DFT results

| Crystal | Space group | Functional | Result |
|---|---|---|---|
| Sn4Co | P4/nbm, No. 125 | DFT-PBEsol | cell volume V 216.3 Å³; number of atoms in the cell 10 |
| natrotantite (Ta4Na2O11) | - | DFT-PBEsol | cell volume V (hexagonal axes) 1222 Å³; number of atoms in the cell 102; volume per atom 11.98 Å³ |
| InFr5Te4 | C2, No. 5 | r2SCAN+rVV10 | cell volume V 2056 Å³; number of formula units Z 4 |
| La3N2 | P-3m1, No. 164 | r2SCAN+D4 | cell volume V (5 atoms) 115.4 Å³ |